Computed values

[MACE-MPA-0 (machine-learned potential)] YO₂ (space group P4₂/mnm): energy per atom referenced to the C2/m structure = 390.1 meV/atom